Simulation summary

According to DFT-PBEsol, Co2Pt4AuCu [P4mm] has an elastic constant C13 of 194.0 GPa, an elastic constant C33 of 290.3 GPa, an elastic constant C44 of 86.97 GPa, a largest spin moment on one atom of 1.957 μB and a Poisson's ratio (Hill average) of 0.346.
At the AM05 level, hexagonal MoTa<sub>3</sub>N<sub>4</sub> [P-6m2] shows a density of states within about 0.2 eV of the Fermi level of 0.362 states/eV per atom.